Calculated properties

PET-OMat-S (machine-learned potential) gives Al2Ga2SiO8 (C2/m) a unit cell volume (Z = 2) of 265.0 Å³.

PBEsol predicts that ordered Sn0.5Ge0.5S0.5Te0.5 (R3m) has a unit-cell volume (hexagonal axes, 12 atoms) of 300.7 Å³.

PBEsol predicts that Cd2Sn2P3Sb (C2) has a cell volume V of 433.3 Å³ and a number of formula units Z of 2.

r2SCANh gives Rb32AcTi7O31F (P1) a unit cell volume (72 atoms) of 1572 Å³ and a volume per atom of 21.83 Å³.

PET-OMat-S+D3(BJ) (machine-learned potential) predicts that Se (P3121) has a unit cell volume of 75.89 Å³ and a number of atoms in the cell of 3.

r2SCAN predicts that ScTc2As (Cmcm) has a unit cell volume (16 atoms) of 253.8 Å³.

r2SCAN+rVV10 predicts that Rh7Ni2 (P-31m) has a unit cell volume of 117.6 Å³, a number of formula units Z of 1 and a volume per atom of 13.07 Å³.

r2SCAN+rVV10 predicts that Ba2ThP2 (P-3m1) has a conventional cell volume (5 atoms) of 183.9 Å³.

r2SCAN+rVV10 predicts that PbTiO3 (Cmcm) has a unit-cell volume (Z = 8) of 488.4 Å³.

r2SCAN gives FePd12Bi3 (P4/mmm) a unit cell volume (Z = 1) of 264.5 Å³.

GFN1-xTB (tight binding) gives ordered AlP0.5As0.5 (P3m1) a unit cell volume (4 atoms) of 85.79 Å³.

optB88-vdW predicts that AlGa3PAs2Sb (P1) has a unit-cell volume of 198.8 Å³ and a number of formula units Z of 1.

r2SCAN+rVV10 predicts that U2O3Cl4 (C2/m) has a volume of the unit cell of 346.1 Å³ and a number of formula units Z of 2.

PET-OMAD-S (machine-learned potential) gives ordered Al0.5Ga0.5P (Ima2) a unit-cell volume (32 atoms) of 649.3 Å³.

r2SCAN+rVV10 predicts that Zr8O10N2Se3 (R-3m) has a conventional cell volume (hexagonal axes, Z = 3) of 942.5 Å³.

BLYP predicts that ScAgHfSe4 (Imma) has a unit cell volume of 748.4 Å³ and a number of formula units Z of 4.

r2SCAN+rVV10 gives LiMgCd2ZnAlS6 (P1) a volume of the unit cell of 261.8 Å³ and a number of formula units Z of 1.

MACE-MPA-0 (machine-learned potential) predicts that MgCd3B8 (P6/mmm) has a cell volume V of 130.7 Å³ and a number of formula units Z of 1.

PBEsol gives half-Heusler YAuSn (F-43m) a cell volume V of 292.3 Å³ and a number of formula units Z of 4.

PBE predicts that TiMo (Cmmm) has a unit cell volume (Z = 2) of 63.83 Å³ and a volume per atom of 15.96 Å³.

r2SCAN gives MnBeB (Cmcm) a volume of the unit cell (12 atoms) of 95.28 Å³.

PBE+U predicts that Tl2MnNb6O18 (P-3m1) has a cell volume V of 418.0 Å³ and a number of atoms in the cell of 27.

r2SCAN gives VO2 (P21/c) a unit-cell volume of 131.8 Å³, a number of atoms in the cell of 12 and a volume per atom of 10.98 Å³.

SevenNet-0 (machine-learned potential) predicts that ordered Sc0.6Al0.4N (R-3m) has a unit cell volume (hexagonal axes) of 307.7 Å³ and a number of atoms in the cell of 30.